Task: estimate the DFT-r2SCAN result for Ir5W4Mg in No. 123.
Answer: calculated band gap 0.00 eV

Q: What does DFT-r2SCAN give for CdHfP2O8 in No. 12?
A: The nearest neighbours (P–O) is 1.50 Å, the nearest neighbours (Hf–O) is 2.02 Å and the nearest neighbours (Cd–O) is 2.15 Å.

Task: estimate the r2SCAN+U result for TiCr2NiO6 in No. 146 (T = 300 K).
Answer: median free path (heat carriers) 89 nm, median speed (heat carriers) 4.3 km/s and median lifetime (heat carriers) 17 ps

Task: estimate the r2SCAN+rVV10 result for orthorhombic TiB(101)/orthorhombic Cu3Sn(021).
Answer: work of separation 3.37 J/m², shortest distance across 2.16 Å and contact potential -0.60 eV

Q: What does r2SCAN+rVV10 give for Te2SO7 in Pmn21?
A: The bulk modulus is 38 GPa.

Q: What does DFT-r2SCAN give for Cu2PtMg in No. 123?
A: The states at Fermi level with spin-orbit coupling is 0.20 per eV per atom and the cohesive energy with spin-orbit coupling is 4.04 eV/atom.

Q: What does DFT-r2SCAN give for In2Ti6CO in No. 225?
A: The density is 6.02 g/cm³.

Q: What does DFT-HSE06 give for WTi2Ta3 in No. 65?
A: The density of states within about 0.2 eV of the Fermi level is 0.920 states/eV per atom, the shear modulus (Hill average) is 70.33 GPa, the Young's modulus (Hill average) is 186.8 GPa, the Poisson's ratio (Hill average) is 0.328, the longitudinal speed of sound in a polycrystal is 4.575 km/s and the transverse speed of sound in a polycrystal is 2.316 km/s.

Q: What does DFT-HSE06 give for YMnAlO5 in Pbam?
A: The sizes of the largest moments within atomic spheres (Mn) is 2.60 μB.

Q: What does r2SCAN+rVV10 give for AlIn4S6 in No. 9?
A: The elastic constant (C46) is -1.6 GPa.

Q: What does r2SCAN+D3(BJ) give for IrSeBr in No. 59 (pressurized to 2 GPa)?
A: The lattice constant a is 3.696 Å, the lattice constant b is 4.855 Å, the lattice constant c is 7.349 Å, the density is 8.842 g/cm³, the mean distance to the nearest neighbour is 2.472 Å and the shortest distance from Se to its first shell of neighbours is 2.442 Å.

Task: estimate the DFT-r2SCAN result for LaRu2 on ZnO(0001).
Answer: interface energy -4.35 J/m²

Task: estimate the DFT-r2SCAN result for Zn4ZrSc3 in No. 123.
Answer: states at the Fermi level 0.71 per eV per atom

Q: What does DFT-r2SCAN give for Ni2Mg4La in No. 136?
A: The states at the Fermi level per eV per atom of its element (La 5d) is 0.88, the states at the Fermi level per eV per atom of its element (La 4f) is 0.074 and the states at the Fermi level per eV per atom of its element (Ni 3d) is 0.37.

Q: What does r2SCAN+rVV10 give for NbPTe in No. 71?
A: The shear modulus is 65 GPa and the Young's modulus is 158 GPa.

Q: What does r2SCAN+rVV10 give for ZrPd2BiS6 in No. 11?
A: The net moment is 0.00 μB per atom.